DFT results

monoclinic Cd₂AsSe₄F (P2₁) | r²SCAN+rVV10 | density 5.24 g/cm³ | energy above competing phases 58 meV/atom | cohesive energy 2.91 eV/atom
Ti2NbCdC2 (P63/mmc) | r²SCAN | density 6.55 g/cm³ | energy above competing phases -3 meV/atom | cohesive energy 6.06 eV/atom | states at Fermi level 0.45 per eV per atom
Sc2MnAgC (P4/mmm) | GGA-PBEsol (remark: not the ground state) | density 5.742 g/cm³ | mean distance to the nearest neighbour 2.237 Å | lattice constant a 4.541 Å | lattice constant c 3.713 Å | mean distance from the Ag site to its 12 nearest neighbours 3.026 Å
tetragonal NiZrN₂ (P4/mmm) | r²SCAN | density 6.86 g/cm³ | cohesive energy 5.91 eV/atom | states at Fermi level 0.237 per eV per atom
orthorhombic Cu₂OF₂ (Ibam) | r²SCAN | density 5.47 g/cm³
orthorhombic ordered Ba₀.₇₅Sr₀.₂₅ZrO₃ (Cmcm) | r²SCAN | density 5.99 g/cm³ | energy above competing phases 11 meV/atom | cohesive energy 6.81 eV/atom
rhombohedral Y₆MoO₁₂ (R3̄) | r²SCAN+rVV10 | density 5.37 g/cm³ | energy above competing phases -6 meV/atom | cohesive energy 7.08 eV/atom
orthorhombic KPd₅As₃ (Cmcm) | r²SCAN | density 7.84 g/cm³ | energy above competing phases -19 meV/atom | cohesive energy 3.81 eV/atom | states at Fermi level 0.44 per eV per atom
orthorhombic MgCaO₂ (Pmmn) | r²SCAN | density 3.446 g/cm³ | mean distance to the nearest neighbour 2.171 Å | lattice constant a 3.147 Å | lattice constant b 4.609 Å | lattice constant c 6.404 Å | mean distance from the Ca site to its 6 nearest neighbours 2.338 Å
Fe4As2O9 (Pbam) | r²SCAN+U | density 4.44 g/cm³ | energy above competing phases 14 meV/atom
α-hydrogen iodate | r²SCAN+D4 | density 4.79 g/cm³ | energy above competing phases 0 meV/atom; vs experimental value: density 4.63 g/cm³ (α)
amorphous Sn56Al39In5 oxide | r²SCAN+rVV10 (remark: a learned potential made the glass) | density 5.60 g/cm³
tetragonal dititanium carbide (I4₁/amd) | r²SCAN | density 4.47 g/cm³ | energy above competing phases 57 meV/atom | cohesive energy 6.36 eV/atom | states at Fermi level 0.66 per eV per atom
amorphous Ge21Te58Se21 | r²SCAN+rVV10 (remark: a learned potential made the glass) | density 5.197 g/cm³ | Young's modulus 20.219 GPa | mean coordination 2.513 | mean bond length 2.616 Å | formation energy 0.001 eV/atom
hexagonal ordered ZrAs₀.₅P₀.₅ (P6₃/mmc) | r²SCAN | density 6.15 g/cm³ | energy above competing phases -38 meV/atom | cohesive energy 5.90 eV/atom | states at Fermi level 0.27 per eV per atom
Zr2Mn5Sn3 (P4/nmm) | r²SCAN | density 7.19 g/cm³ | energy above competing phases 14 meV/atom | cohesive energy 4.00 eV/atom | states at Fermi level 0.49 per eV per atom